First-principles data

| Compound | Space group | Theory | Electrons' onset of fast impact ionisation by G0W0 [eV] | Holes' onset of fast impact ionisation by G0W0 [eV] | Lifetime of electrons 15 eV above the conduction bottom by G0W0 [fs] | Calculated band gap by G0W0, as the ionisation rates use it [eV] |
|---|---|---|---|---|---|---|
| tetragonal Zn2InNbN4 | I-42m | G₀W₀@r2SCAN | 6.8 | 5.9 | 0.75 | 2.98 |